DFT results

According to r2SCAN, YNi4Cd (space group F-43m) has an imaginary part of the dielectric constant due to interband transitions at 0.5 eV of 61, an imaginary part of the dielectric constant due to interband transitions at 0.75 eV of 72, an imaginary part of the dielectric constant due to interband transitions at 1 eV of 48, an imaginary part of the dielectric constant due to interband transitions at 1.25 eV of 41, an imaginary part of the dielectric constant due to interband transitions at 1.5 eV of 34 and an imaginary part of the dielectric constant due to interband transitions at 2 eV of 17. At the r2SCAN level, the scandium oxide Sc$_{4}$O$_{5}$ (space group No. 87) shows an imaginary part of the dielectric constant due to interband transitions at 3 eV of 0.57 and an imaginary part of the dielectric constant due to interband transitions at 5 eV of 0.66. According to r2SCAN, intermetallic Mg$_{4}$PdCu (space group No. 97) has an imaginary part of the dielectric constant due to interband transitions at 0.5 eV of 132, an imaginary part of the dielectric constant due to interband transitions at 0.75 eV of 38, an imaginary part of the dielectric constant due to interband transitions at 1 eV of 24, an imaginary part of the dielectric constant due to interband transitions at 1.25 eV of 19, an imaginary part of the dielectric constant due to interband transitions at 1.5 eV of 19 and an imaginary part of the dielectric constant due to interband transitions at 2 eV of 11. According to r2SCAN, W2RhB2 (space group P4/mbm) has an imaginary part of the dielectric constant due to interband transitions at 3 eV of 22 and an imaginary part of the dielectric constant due to interband transitions at 5 eV of 12. At the r2SCAN level, CaYGa2Al2 (space group P-3m1) shows an imaginary part of the dielectric constant due to interband transitions at 0.5 eV of 20, an imaginary part of the dielectric constant due to interband transitions at 0.75 eV of 32, an imaginary part of the dielectric constant due to interband transitions at 1 eV of 20, an imaginary part of the dielectric constant due to interband transitions at 1.25 eV of 22, an imaginary part of the dielectric constant due to interband transitions at 1.5 eV of 22 and an imaginary part of the dielectric constant due to interband transitions at 2 eV of 16. At the r2SCAN level, intermetallic VFeRuIr (space group No. 47) shows an imaginary part of the dielectric constant due to interband transitions at 3 eV of 31 and an imaginary part of the dielectric constant due to interband transitions at 5 eV of 9.0. At the r2SCAN level, SmCu2In (space group Fm-3m) shows an imaginary part of the dielectric constant due to interband transitions at 0.5 eV of 22, an imaginary part of the dielectric constant due to interband transitions at 0.75 eV of 32, an imaginary part of the dielectric constant due to interband transitions at 1 eV of 26, an imaginary part of the dielectric constant due to interband transitions at 1.25 eV of 20, an imaginary part of the dielectric constant due to interband transitions at 1.5 eV of 17 and an imaginary part of the dielectric constant due to interband transitions at 2 eV of 18. At the r2SCAN level, NiSbF (space group No. 59) shows an imaginary part of the dielectric constant due to interband transitions at 3 eV of 12 and an imaginary part of the dielectric constant due to interband transitions at 5 eV of 4.5. According to r2SCAN, the neptunium silicide NpSi$_{3}$ (space group No. 221) has an imaginary part of the dielectric constant due to interband transitions at 3 eV of 20 and an imaginary part of the dielectric constant due to interband transitions at 5 eV of 13. According to r2SCAN, Y$_{8}$CP$_{3}$Se$_{4}$ (space group No. 166) has an imaginary part of the dielectric constant due to interband transitions at 3 eV of 5.4 and an imaginary part of the dielectric constant due to interband transitions at 5 eV of 7.6. At the r2SCAN level, the calcium scandium platinum silicide Ca$_{2}$ScPt$_{3}$Si$_{4}$ (space group No. 115) shows an imaginary part of the dielectric constant due to interband transitions at 3 eV of 8.4 and an imaginary part of the dielectric constant due to interband transitions at 5 eV of 7.2. At the r2SCAN level, intermetallic PdAu$_{6}$Sn (space group No. 38) shows an imaginary part of the dielectric constant due to interband transitions at 3 eV of 9.0 and an imaginary part of the dielectric constant due to interband transitions at 5 eV of 5.6. According to r2SCAN, intermetallic YPt$_{2}$Ga$_{2}$ (space group No. 129) has an imaginary part of the dielectric constant due to interband transitions at 0.5 eV of 76, an imaginary part of the dielectric constant due to interband transitions at 0.75 eV of 67, an imaginary part of the dielectric constant due to interband transitions at 1 eV of 42, an imaginary part of the dielectric constant due to interband transitions at 1.25 eV of 30, an imaginary part of the dielectric constant due to interband transitions at 1.5 eV of 24 and an imaginary part of the dielectric constant due to interband transitions at 2 eV of 13. At the r2SCAN level, intermetallic Ti$_{2}$Mo (space group No. 12) shows an imaginary part of the dielectric constant due to interband transitions at 3 eV of 21 and an imaginary part of the dielectric constant due to interband transitions at 5 eV of 10. According to r2SCAN, intermetallic PtCu$_{2}$Au (space group No. 123) has an imaginary part of the dielectric constant due to interband transitions at 0.5 eV of 37, an imaginary part of the dielectric constant due to interband transitions at 0.75 eV of 21, an imaginary part of the dielectric constant due to interband transitions at 1 eV of 22, an imaginary part of the dielectric constant due to interband transitions at 1.25 eV of 23, an imaginary part of the dielectric constant due to interband transitions at 1.5 eV of 27 and an imaginary part of the dielectric constant due to interband transitions at 2 eV of 18. According to r2SCAN, Ca2AgZn4Al3 (space group P-4m2) has an imaginary part of the dielectric constant due to interband transitions at 0.5 eV of 62, an imaginary part of the dielectric constant due to interband transitions at 0.75 eV of 32, an imaginary part of the dielectric constant due to interband transitions at 1 eV of 26, an imaginary part of the dielectric constant due to interband transitions at 1.25 eV of 18, an imaginary part of the dielectric constant due to interband transitions at 1.5 eV of 16 and an imaginary part of the dielectric constant due to interband transitions at 2 eV of 11. According to r2SCAN, the lutetium rhodium carbide LuRh$_{3}$C (space group No. 221) has an imaginary part of the dielectric constant due to interband transitions at 3 eV of 16 and an imaginary part of the dielectric constant due to interband transitions at 5 eV of 12. At the r2SCAN level, intermetallic LaAuSn$_{2}$ (space group No. 71) shows an imaginary part of the dielectric constant due to interband transitions at 0.5 eV of 75, an imaginary part of the dielectric constant due to interband transitions at 0.75 eV of 48, an imaginary part of the dielectric constant due to interband transitions at 1 eV of 38, an imaginary part of the dielectric constant due to interband transitions at 1.25 eV of 29, an imaginary part of the dielectric constant due to interband transitions at 1.5 eV of 22 and an imaginary part of the dielectric constant due to interband transitions at 2 eV of 20. At the r2SCAN level, the barium calcium niobium oxide Ba$_{4}$CaNb$_{3}$O$_{12}$ (space group No. 229) shows an imaginary part of the dielectric constant due to interband transitions at 3 eV of 0.03 and an imaginary part of the dielectric constant due to interband transitions at 5 eV of 4.1. According to r2SCAN, CaIrP (space group P213) has an imaginary part of the dielectric constant due to interband transitions at 0.5 eV of 22, an imaginary part of the dielectric constant due to interband transitions at 0.75 eV of 23, an imaginary part of the dielectric constant due to interband transitions at 1 eV of 28, an imaginary part of the dielectric constant due to interband transitions at 1.25 eV of 29, an imaginary part of the dielectric constant due to interband transitions at 1.5 eV of 18 and an imaginary part of the dielectric constant due to interband transitions at 2 eV of 17. According to r2SCAN, intermetallic Ca$_{2}$Au$_{8}$Sn (space group No. 12) has an imaginary part of the dielectric constant due to interband transitions at 0.5 eV of 87, an imaginary part of the dielectric constant due to interband transitions at 0.75 eV of 42, an imaginary part of the dielectric constant due to interband transitions at 1 eV of 28, an imaginary part of the dielectric constant due to interband transitions at 1.25 eV of 28, an imaginary part of the dielectric constant due to interband transitions at 1.5 eV of 27 and an imaginary part of the dielectric constant due to interband transitions at 2 eV of 15. At the r2SCAN level, intermetallic Ca$_{2}$Au$_{7}$Ga$_{2}$ (space group No. 12) shows an imaginary part of the dielectric constant due to interband transitions at 0.5 eV of 85, an imaginary part of the dielectric constant due to interband transitions at 0.75 eV of 71, an imaginary part of the dielectric constant due to interband transitions at 1 eV of 35, an imaginary part of the dielectric constant due to interband transitions at 1.25 eV of 23, an imaginary part of the dielectric constant due to interband transitions at 1.5 eV of 16 and an imaginary part of the dielectric constant due to interband transitions at 2 eV of 11. At the r2SCAN level, intermetallic MgZrInGa (space group No. 47) shows an imaginary part of the dielectric constant due to interband transitions at 3 eV of 16 and an imaginary part of the dielectric constant due to interband transitions at 5 eV of 12. At the r2SCAN level, intermetallic Y$_{2}$AuZn (space group No. 6) shows an imaginary part of the dielectric constant due to interband transitions at 0.5 eV of 70, an imaginary part of the dielectric constant due to interband transitions at 0.75 eV of 43, an imaginary part of the dielectric constant due to interband transitions at 1 eV of 40, an imaginary part of the dielectric constant due to interband transitions at 1.25 eV of 30, an imaginary part of the dielectric constant due to interband transitions at 1.5 eV of 25 and an imaginary part of the dielectric constant due to interband transitions at 2 eV of 14. At the r2SCAN level, C14 Fe$_{2}$Zr (space group No. 194) shows an imaginary part of the dielectric constant due to interband transitions at 0.5 eV of 40, an imaginary part of the dielectric constant due to interband transitions at 0.75 eV of 45, an imaginary part of the dielectric constant due to interband transitions at 1 eV of 36, an imaginary part of the dielectric constant due to interband transitions at 1.25 eV of 35, an imaginary part of the dielectric constant due to interband transitions at 1.5 eV of 35 and an imaginary part of the dielectric constant due to interband transitions at 2 eV of 31. According to r2SCAN, intermetallic LiBaPt$_{2}$Sn$_{2}$ (space group No. 164) has an imaginary part of the dielectric constant due to interband transitions at 0.5 eV of 17, an imaginary part of the dielectric constant due to interband transitions at 0.75 eV of 9.2, an imaginary part of the dielectric constant due to interband transitions at 1 eV of 18, an imaginary part of the dielectric constant due to interband transitions at 1.25 eV of 16, an imaginary part of the dielectric constant due to interband transitions at 1.5 eV of 13 and an imaginary part of the dielectric constant due to interband transitions at 2 eV of 12. At the r2SCAN level, NbNi7As2 (space group I4/mmm) shows an imaginary part of the dielectric constant due to interband transitions at 3 eV of 15 and an imaginary part of the dielectric constant due to interband transitions at 5 eV of 6.8. According to r2SCAN+rVV10, CoSeI (space group No. 59) has an imaginary part of the dielectric constant due to interband transitions at 3 eV of 8.1 and an imaginary part of the dielectric constant due to interband transitions at 5 eV of 2.9. According to r2SCAN, AuZnGa (space group F-43m) has an imaginary part of the dielectric constant due to interband transitions at 3 eV of 14 and an imaginary part of the dielectric constant due to interband transitions at 5 eV of 3.4. According to r2SCAN, the lanthanum nickel arsenide La$_{2}$Ni$_{3}$As$_{4}$ (space group No. 115) has an imaginary part of the dielectric constant due to interband transitions at 0.5 eV of 32, an imaginary part of the dielectric constant due to interband transitions at 0.75 eV of 28, an imaginary part of the dielectric constant due to interband transitions at 1 eV of 25, an imaginary part of the dielectric constant due to interband transitions at 1.25 eV of 19, an imaginary part of the dielectric constant due to interband transitions at 1.5 eV of 20 and an imaginary part of the dielectric constant due to interband transitions at 2 eV of 14. At the r2SCAN level, Mg8Au (space group I4/mmm) shows an imaginary part of the dielectric constant due to interband transitions at 3 eV of 3.3 and an imaginary part of the dielectric constant due to interband transitions at 5 eV of 0.93. According to r2SCAN, the lanthanum ruthenium germanide La$_{2}$RuGe (space group No. 11) has an imaginary part of the dielectric constant due to interband transitions at 3 eV of 16 and an imaginary part of the dielectric constant due to interband transitions at 5 eV of 7.2.